Computed values

Calculations on AlSiCN [Pmc21, #26] with DFT-r2SCAN yield a volume of the unit cell (16 atoms) of 166.1 Å³ and a volume per atom of 10.38 Å³.

Calculations on GeH3Cl [Cmc21, #36] with HSE06+D3 yield a volume of the unit cell of 340.1 Å³ and a number of formula units Z of 4.

With DFT-r2SCAN, we obtain for CoRh3Ir2P3 [P4/nmm, #129] a volume of the unit cell (18 atoms) of 245.2 Å³.

With r²SCAN+D3(BJ)-ATM, we obtain for TiHf2B6 [P6/mmm] a volume of the unit cell of 84.59 Å³, a number of atoms in the cell of 9 and a volume per atom of 9.399 Å³.

Calculations on MnSb [P63/mmc] with PET-OMat-S (machine-learned potential) yield a volume of the unit cell of 80.56 Å³ and a number of formula units Z of 2.

Calculations on IrCu [R-3m, #166] with r²SCAN+D3(BJ) yield a volume of the unit cell (hexagonal axes) of 77.43 Å³ and a number of formula units Z of 3.

Calculations on C15 SrPd2 with DFT-PBE yield a volume of the unit cell of 499.3 Å³ and a number of formula units Z of 8.

Calculations on Mn2RuC6As6 [P-31m, #162] with DFT-PBEsol yield a volume of the unit cell of 301.0 Å³ and a number of formula units Z of 1.